Simulation summary

KHI₂ in I4/mcm was studied in sX-LDA, where its conventional cell volume equals 505.8 Å³ and its number of atoms in the cell equals 16.
DyVO4 in I41/amd was studied in r2SCAN+rVV10, where its volume of the unit cell equals 315.1 Å³, its number of formula units Z equals 4 and its volume per atom equals 13.13 Å³.
TlGeSbCl6 in P312 was studied in WC, where its unit-cell volume equals 278.6 Å³ and its number of atoms in the cell equals 9.
silica in C2 was studied in r2SCAN, where its volume of the unit cell (24 atoms) equals 362.9 Å³.
Within r2SCAN, MnOsAs in P-62m is found to have a unit-cell volume of 134.7 Å³ and a number of atoms in the cell of 9.
Within r2SCAN, indium gallium aluminum phosphide (InGa₂Al₃P₆) in R3 is found to have a unit cell volume (hexagonal axes, Z = 3) of 762.6 Å³.
iron nickel sulfide (Fe₃NiS₆) in R3̄ was studied in PET-OMat-S (machine-learned potential), where its cell volume (hexagonal axes, 30 atoms) equals 452.1 Å³.
Within PBEsol, Al₈AsN₇ in F4̄3m is found to have a unit cell volume (64 atoms) of 753.1 Å³ and a volume per atom of 11.77 Å³.